{"compound": "Pd7Al3", "space_group": "C2/m", "method": "MEAM (force field)", "unit cell volume (Z = 2) [Å³]": 275.8, "volume per atom [Å³]": 13.79}
{"compound": "cubic LaNi7O12", "space_group": "Im-3, no. 204", "method": "r2SCAN", "conventional cell volume (40 atoms) [Å³]": 374.7}
{"compound": "wurtzite aluminum nitride", "space_group": "P63mc, no. 186", "method": "MEAM (force field)", "volume of the conventional unit cell (4 atoms) [Å³]": 41.76, "volume per atom [Å³]": 10.44}
{"compound": "trigonal HfPd2O6", "space_group": "P-31m, no. 162", "method": "MACE-MPA-0 (machine-learned potential)", "volume of the unit cell [Å³]": 104.1, "number of atoms in the cell": 9}